First-principles data

Cu2Ag3 [C2/m]
functional: r²SCAN
volume of the unit cell: 150.4 Å³
number of atoms in the cell: 10

Cu2MoSe4 [I-42m]
functional: r²SCAN+rVV10
volume of the unit cell (Z = 2): 324.8 Å³

Li2CaNb2O7 [Cmcm]
functional: MACE-MPA-0+D3(BJ) (machine-learned potential)
volume of the unit cell: 563.4 Å³
number of formula units Z: 4

CaZnSe2 [I-42d]
functional: LDA
volume of the unit cell: 376.0 Å³
number of formula units Z: 4

delafossite CuFeO2 [R-3m]
functional: r²SCAN
volume of the unit cell (hexagonal axes): 135.8 Å³
number of formula units Z: 3
volume per atom: 11.32 Å³

RuIn2 [Fddd]
functional: MS1
volume of the unit cell (Z = 8): 435.2 Å³
volume per atom: 18.13 Å³

GeNbCSn [P3m1]
functional: r²SCAN
volume of the unit cell: 74.30 Å³
number of atoms in the cell: 4

Cs4Br2IClF4 [Amm2]
functional: HSE
volume of the unit cell (24 atoms): 787.5 Å³

Dy2PdGa3 [Cm]
functional: r²SCAN
volume of the unit cell (12 atoms): 236.8 Å³

InB4PSb2As2 [P1]
functional: r²SCAN+rVV10
volume of the unit cell (Z = 1): 171.1 Å³

MgPt5Sn [P4/mmm]
functional: rVV10
volume of the unit cell (7 atoms): 125.5 Å³

vanadium pentoxide [Cc]
functional: r²SCAN+rVV10
volume of the unit cell (28 atoms): 358.7 Å³

Sc3Mg3In2 [Amm2]
functional: r²SCAN
volume of the unit cell (16 atoms): 360.8 Å³

Sr5Bi2O2 [P4/mmm]
functional: r²SCAN+rVV10
volume of the unit cell (Z = 1): 256.7 Å³
volume per atom: 28.52 Å³

Cs5RbAu2Br4 [C2]
functional: MACE-MPA-0 (machine-learned potential)
volume of the unit cell: 1148 Å³
number of formula units Z: 2

Ba2HfTaO6 [P4/mmm]
functional: vdW-DF-C09
volume of the unit cell: 140.0 Å³
number of atoms in the cell: 10

Ti3Sb [Cmme]
functional: r²SCAN
volume of the unit cell (Z = 4): 287.4 Å³
volume per atom: 17.96 Å³

SrAsO3 [C2/m]
functional: r²SCAN
volume of the unit cell (Z = 4): 243.8 Å³
volume per atom: 12.19 Å³

Zr4Pt [I4/mmm]
functional: r²SCAN
volume of the unit cell: 212.6 Å³
number of formula units Z: 2

monocalcium aluminate [P2_1/m]
functional: SevenNet-0 (machine-learned potential)
volume of the unit cell: 149.5 Å³
number of atoms in the cell: 14

A15 niobium-tin
functional: PET-OMATPES (a learned potential that was trained on r²SCAN), at its own relaxed structure and not DFT's
volume of the unit cell: 151.0 Å³
number of atoms in the cell: 8
volume per atom: 18.87 Å³

Lu3Pd5 [Cmcm]
functional: r²SCAN
volume of the unit cell (Z = 4): 592.6 Å³

IrIn2 [P4/mmm]
functional: GGA-PBEsol
volume of the unit cell: 59.95 Å³
number of atoms in the cell: 3

NbMoB4 [Pmmm]
functional: GGA-PBEsol
volume of the unit cell (6 atoms): 53.09 Å³
volume per atom: 8.848 Å³

magnesium silicon nitride [P3m1]
functional: PET-OMAD-S (machine-learned potential)
volume of the unit cell: 43.56 Å³
number of atoms in the cell: 4

ZrSn3Se8 [P-3m1]
functional: PET-OMat-S+D3(BJ) (machine-learned potential)
volume of the unit cell (Z = 1): 306.5 Å³

NaAlS2 [P-3m1]
functional: PET-MAD-S 1.6 (machine-learned potential)
volume of the unit cell: 72.19 Å³
number of formula units Z: 1

Y2Si3 [Cmcm]
functional: r²SCAN
volume of the unit cell: 400.6 Å³
number of atoms in the cell: 20
volume per atom: 20.03 Å³

Ti3Cu4 [I4/mmm]
functional: r²SCAN
volume of the unit cell: 192.4 Å³
number of atoms in the cell: 14

SrAuBi [P6_3/mmc]
functional: r²SCAN
volume of the unit cell: 180.3 Å³
number of formula units Z: 2

Zn4SSePo2 [I-42m]
functional: PET-MAD-S 1.6 (machine-learned potential)
volume of the unit cell: 416.1 Å³
number of formula units Z: 2

Co3Sn2S2 [R-3m]
functional: OFR2
volume of the unit cell (hexagonal axes): 318.8 Å³
number of atoms in the cell: 21